Calculated properties

formula; method; remark; hole barrier [eV]
Nb3Pt on amorphous HfO2; r2SCAN with HSE06 band edges; "a learned potential made the glass; doubtful"; 4.06